Computed values

r2SCAN+D3(BJ) predicts that orthorhombic CuBSSe (I2_12_12_1, orthorhombic) (remark: doubtful) has a hole conductivity effective mass (directional harmonic mean) of 0.677 mₑ.

r²SCAN predicts that CdZn5Se2Te4 (P3m1) (on the lattice of MgZn5Se2Te4) has a hole conductivity effective mass (directional harmonic mean) of 0.345 mₑ.

N12 predicts that monoclinic RbKTe5 (Cm, monoclinic) (remark: doubtful: the gap is so narrow that the bands may be inverted) has a hole conductivity effective mass (directional harmonic mean) of 0.364 mₑ.

r²SCAN gives monoclinic Ca2Nb2O7 (C2/m, monoclinic) (remark: doubtful) a hole conductivity effective mass (directional harmonic mean) of 1.913 mₑ.

r²SCAN gives rhombohedral CaLaBiZrO6 (R3, rhombohedral) a hole conductivity effective mass (directional harmonic mean) of 2.195 mₑ and a 50th-percentile optical transition energy of 7.587 eV.

GGA-PBEsol predicts that rhombohedral SrPdH6 (R-3m, rhombohedral) has a hole conductivity effective mass (directional harmonic mean) of 0.379 mₑ, a shear modulus (VRH average) of 25.32 GPa, an isotropic Young's modulus in the Voigt–Reuss–Hill (VRH) scheme of 62.08 GPa, an elastic stiffness constant C11 of 76.01 GPa and an elastic stiffness constant C12 of 18.48 GPa.

r2SCAN+D3(BJ) predicts that monoclinic Hf2ZrTiS4Se4 (C2/m, monoclinic) has a hole conductivity effective mass (directional harmonic mean) of 0.255 mₑ and a frequency of the highest optical mode at Γ in the computed cell of 319.2 cm⁻¹.

GLLB-SC gives trigonal MgHgCdTe3 (P3m1, trigonal) a hole conductivity effective mass (directional harmonic mean) of 0.195 mₑ.

LDA gives rhombohedral MgLa2HfO6 (R-3, rhombohedral) a hole conductivity effective mass (directional harmonic mean) of 1.061 mₑ.

LDA predicts that hexagonal Rb5NaH6 (P-62m, hexagonal) has a hole conductivity effective mass (directional harmonic mean) of 1.764 mₑ and an energy relative to the composition-weighted average of NaH and RbH in their P63/mmc forms of 24.9 meV/atom.

r²SCAN predicts that tetragonal perovskite SrZrO3 (at 3 GPa) has a hole conductivity effective mass (directional harmonic mean) of 2.529 mₑ.

rev-vdW-DF2 predicts that Ga4Al4Te3SeS4 (P3m1) (-3% uniaxial strain along [11-20]) (remark: doubtful) has a hole conductivity effective mass (directional harmonic mean) of 0.257 mₑ.